| formula | space group | theory | result |
|---|---|---|---|
| Cu$_2$NiTi | P4/nmm, No. 129 | HSE | cell volume V 100.8 Å³; number of formula units Z 2; volume per atom 12.60 Å³ |
| Al$_2$AsBi | C222, No. 21 | optB88-vdW | cell volume V (Z = 6) 665.4 Å³ |
| ZnLuCsSe$_3$ | Cmcm, No. 63 | HSE | cell volume V (Z = 4) 722.2 Å³ |
| Ti5HfCN5 | P3m1 | GGA-PBEsol | cell volume V 117.1 Å³; number of formula units Z 1; volume per atom 9.761 Å³ |